Computed values

According to r2SCAN+rVV10, Pn-3m Cu2O(110) covered by P4mm PbTiO3(100) has a minimum distance across the interface d_min of 1.87 Å.

At the r2SCAN+rVV10 level, P-62m SrAs(10-10) covered by Fm-3m Co(110) shows a minimum distance across the interface d_min of 2.40 Å and an interfacial dipole of 1.94 eV.